Q: What does r²SCAN give for Mo12AlGe3 in Pmmm?
A: The volume-specific absorption cross-section σ_abs/V of a small sphere in H₂O (400–700 nm) is 8.6 μm²/μm³ and the volume-specific absorption cross-section σ_abs/V of a small sphere in H₂O (700–1350 nm) is 4.0 μm²/μm³.

Q: What does optB86b-vdW give for ordered Si₁.₅Ge₀.₅C₃ in Cm, #8 (remark: doubtful: it includes the strain energy of another functional's geometry)?
A: The enthalpy of mixing ΔH_mix from the Cm end members Si₂C₃ and Ge₂C₃ is -9.888 meV per atom.

Q: What does r2SCAN+U+rVV10 and HSE06 give for molybdenum(IV) fluoride in P1, #1 (remark: signs depend on the cell's orientation)?
A: The piezoelectric matrix element e21 (stress-charge form) is -0.04 C m⁻², the piezoelectric matrix element e22 (stress-charge form) is -0.01 C m⁻², the piezoelectric matrix element e23 (stress-charge form) is 0.00 C m⁻², the piezoelectric matrix element e24 (stress-charge form) is 0.01 C m⁻², the piezoelectric matrix element e25 (stress-charge form) is 0.00 C m⁻² and the piezoelectric matrix element e26 (stress-charge form) is 0.03 C m⁻².

Q: What does r²SCAN give for Ta₂Rh₂Pt intermetallic in C2/m, #12?
A: The ε′(633 nm) is 3.9 and the imaginary part of the relative permittivity at 633 nm is 29.

Task: estimate the r²SCAN result for SrAgAu2Ga2 in P-3m1.
Answer: electric field gradient V_zz at Sr -1.74 ×10²¹ V/m², asymmetry parameter of the electric field gradient at Sr 0.00, modulus of the strontium nuclear quadrupole coupling e²Qq/h 12.9 MHz, highest-frequency Sr NQR line 2.14 MHz, electric field gradient V_zz at Ag 3.71 ×10²¹ V/m² and asymmetry parameter of the electric field gradient at Ag 0.00

Task: estimate the r²SCAN result for the ordered Hf₀.₅Zr₂.₅Ru₂(110) surface in P4/mmm, #123 (slab thickness = 4.6 Å).
Answer: workfunction 3.88 eV

Q: What does r²SCAN give for ordered Ta₀.₅Nb₀.₅W₂Mo in P4̄m2, #115?
A: The CIELAB lightness is 78, the CIE 1976 a* coordinate is 2, the b* is 0.00 and the C* is 2.

Q: What does r²SCAN give for Mg3Al2 in Cmmm?
A: The bare conduction-electron plasma energy E_p is 8.67 eV, the unscreened plasma energy (minimum over polarisation directions) is 8.41 eV, the energy of the lowest plasmon mode is 12.76 eV, the quasi-static Q_LSPR (−ε_1/ε_2) at 633 nm is 2.0, the solar absorptance of an opaque sample is 12 % and the visible light transmission (VLT) through a 10 nm film is 17 %.

Q: What does r2SCAN+rVV10 with HSE06 band edges give for the V_{Bi} defect in BiSbS₃ in Pnma, #62 (growth conditions most conducive to defect formation)?
A: The formation energy with the Fermi level at midgap is 0.97 eV.

Task: estimate the GAM result for PbCoS2 in P4/nmm (no spin) (remark: doubtful: it includes the strain energy of another functional's geometry).
Answer: energy difference ΔE relative to the calculation started from ferromagnetic (FM) order 20.44 meV per Co atom

Q: What does PET-OMAD-S (machine-learned potential) give for TiRh₂ intermetallic in Cmmm, #65 (+0.5% (001) biaxial strain)?
A: The strain energy E_s is 0.651 meV per atom and the mean in-plane stress σ_∥ (positive = tensile) is 1.458 GPa.

Q: What does r²SCAN give for ordered HgGe₀.₅Si₀.₅P₂ in I4̄, #82?
A: The ratio of bulk to shear moduli (K/G) is 1.86, the longitudinal speed of sound is 4.79 km s⁻¹, the v_t is 2.68 km s⁻¹, the mean sound speed is 2.98 km s⁻¹, the T_Debye is 318 K and the minimum lattice thermal conductivity is 0.72 W/(m·K).